DFT results

With HSE06 hybrid DFT, we obtain for GeSi$_{6}$C in P3m1 ((0001) biaxial strain, ε$_{∥}$ = +1.5%, ε$_{⊥}$ = 0) a lowest optical phonon at the zone centre (negative if imaginary) of 70.30 cm⁻¹.
With DFT (PBEsol), we obtain for CaAg$_{2}$SnSe$_{4}$ in I$\bar{4}$ a lowest optical phonon at the zone centre (negative if imaginary) of 18.15 cm⁻¹.
With rVV10, we obtain for CdPbSeTe in P3m1 a lowest optical phonon at the zone centre (negative if imaginary) of 10.19 cm⁻¹.
With SevenNet-l3i5 (machine-learned potential), we obtain for MnIr2 in Cmmm (+3.6% uniaxial strain along [010], other dimensions held) a lowest optical phonon at the zone centre (negative if imaginary) of 69.64 cm⁻¹.
With SevenNet-l3i5 (machine-learned potential), we obtain for TiIrCoAl in F-43m (at 8 GPa) a lowest optical phonon at the zone centre (negative if imaginary) of 127.2 cm⁻¹.
Calculations on MgPbSn$_{2}$Te$_{4}$ in P2/m with r2SCAN meta-GGA yield a lowest optical phonon at the zone centre (negative if imaginary) of 14.32 cm⁻¹.
Calculations on ordered Mg$_{0.5}$Zn$_{0.25}$Cd$_{0.25}$Se in Cm (biaxial ε$_{∥}$ = +2%, (010) plane) with DFT (PBEsol) yield a lowest optical phonon at the zone centre (negative if imaginary) of 44.16 cm⁻¹, a mean electronic relative permittivity of 6.010 and a long-wavelength refractive index (mean over directions) of 2.452.
Calculations on NbAu$_{2}$Zn$_{3}$ in P4/mmm with PET-OMat-S (machine-learned potential) yield a lowest optical phonon at the zone centre (negative if imaginary) of 45.92 cm⁻¹.